## Ti6Mn3TlSn2 (Cmmm, No. 65)
HSE06 results
remark: without LO-TO splitting
highest Γ-point phonon frequency: 312 cm-1

## Na2Ti12O25 (P1, No. 1)
HSE06 results
remark: without LO-TO splitting
highest Γ-point phonon frequency: 975 cm-1

## Cu3GaS6 (Cmmm)
MACE-MPA-0 (machine-learned potential) results
remark: without LO-TO splitting
highest Γ-point phonon frequency: 412 cm-1

## CdGa4Bi4Te (R3m)
MACE-MPA-0 (machine-learned potential) results
remark: without LO-TO splitting
highest Γ-point phonon frequency: 175 cm-1

## Co2Ni3Ag (P4/mmm), +0.75% biaxial strain in the (001) plane
GGA-PBEsol results
remark: without LO-TO splitting
highest Γ-point phonon frequency: 276 cm-1

## BaAuSn3 (I4mm, No. 107)
HSE06 results
remark: without LO-TO splitting
highest Γ-point phonon frequency: 168 cm-1

## BeHgGe2P4 (I-4, No. 82)
MACE-MPA-0 (machine-learned potential) results
remark: without LO-TO splitting
highest Γ-point phonon frequency: 495 cm-1

## Cu6TaVSe8 (P-4m2, No. 115)
r²SCAN results
remark: without LO-TO splitting
highest Γ-point phonon frequency: 353 cm-1

## BaSrCuO2Se (I4/mmm, No. 139), under biaxial strain of +1.5% in the (001) plane, other dimensions fixed
GGA-PBEsol results
remark: without LO-TO splitting
highest Γ-point phonon frequency: 441 cm-1

## KRb3Sr4Bi4 (I4mm), +2.4% biaxial strain in the (001) plane
GGA-PBEsol results
remark: without LO-TO splitting
highest Γ-point phonon frequency: 140 cm-1

## Sr3MgIn2 (P4/mmm, No. 123)
GGA-PBEsol results
remark: without LO-TO splitting
highest Γ-point phonon frequency: 159 cm-1

## gadolinium oxytelluride (Gd2O2Te) (I4/mmm, No. 139)
r²SCAN results
remark: without LO-TO splitting
highest Γ-point phonon frequency: 490 cm-1

## TaPd2Au (I4/mmm, No. 139)
GGA-PBEsol results
remark: without LO-TO splitting
highest Γ-point phonon frequency: 198 cm-1

## MgZn5S6 (P3m1, No. 156)
GGA-PBEsol results
remark: without LO-TO splitting
highest Γ-point phonon frequency: 399 cm-1

## Ba4Ni (Fdd2, No. 43)
PET-OMat-S (machine-learned potential) results
remark: without LO-TO splitting
highest Γ-point phonon frequency: 108 cm-1

## NiCr3S6 (R-3)
r²SCAN results
remark: without LO-TO splitting
highest Γ-point phonon frequency: 345 cm-1

## ZrFeRhGa (F-43m, No. 216), P = 12 GPa
HSE06 results
remark: without LO-TO splitting
highest Γ-point phonon frequency: 274 cm-1

## ordered In0.4Ga0.6As0.4Sb0.6 (R3m, No. 160)
GGA-PBEsol results
remark: without LO-TO splitting
highest Γ-point phonon frequency: 245 cm-1

## Ga2AlBAs4 (R3m)
GFN1-xTB (tight binding) results
remark: without LO-TO splitting
highest Γ-point phonon frequency: 587 cm-1

## KScH2As2O8 (C2/c, No. 15)
r²SCAN results
remark: without LO-TO splitting
highest Γ-point phonon frequency: 3230 cm-1

## Hf2GaSb3 (P-4m2, No. 115), P = 3 GPa
HSE06 results
remark: without LO-TO splitting
highest Γ-point phonon frequency: 210 cm-1

## InAlTe3 (Cc, No. 9)
PET-MAD-S 1.6 (machine-learned potential) results
remark: without LO-TO splitting
highest Γ-point phonon frequency: 346 cm-1

## magnesium cyanamide (MgCN2) (R-3m, No. 166), +2% biaxial strain parallel to (11-20)
GGA-PBEsol results
remark: without LO-TO splitting
highest Γ-point phonon frequency: 2123 cm-1

## CaLa2Zn (P4/mmm, No. 123), -0.8% biaxial strain parallel to (100)
r²SCAN results
remark: without LO-TO splitting
highest Γ-point phonon frequency: 138 cm-1

## SrHgIn2Ge (I4mm), -2.4% biaxial strain in the (110) plane
GGA-PBEsol results
remark: without LO-TO splitting
highest Γ-point phonon frequency: 201 cm-1

## zirconium diselenide (ZrSe2) (R-3m, No. 166)
r²SCAN+rVV10 results
remark: without LO-TO splitting
highest Γ-point phonon frequency: 250 cm-1

## BeHg3Se3Te (Amm2, No. 38)
GGA-PBEsol results
remark: without LO-TO splitting
highest Γ-point phonon frequency: 395 cm-1

## Na8As2Se (C2/m)
r²SCAN+rVV10 results
remark: without LO-TO splitting
highest Γ-point phonon frequency: 237 cm-1

## UPd4Al (F-43m)
GGA-PBEsol results
remark: without LO-TO splitting
highest Γ-point phonon frequency: 330 cm-1

## ordered In0.25Ga0.75P0.5Sb0.5 (P3m1, No. 156), -1.5% biaxial strain parallel to (0001)
PET-OMat-S (machine-learned potential) results
remark: without LO-TO splitting
highest Γ-point phonon frequency: 335 cm-1

## PdPt2F9 (C2, No. 5)
r²SCAN results
remark: without LO-TO splitting
highest Γ-point phonon frequency: 573 cm-1

## VNi2Al (Fm-3m)
SevenNet-0 (machine-learned potential) results
remark: without LO-TO splitting
highest Γ-point phonon frequency: 287 cm-1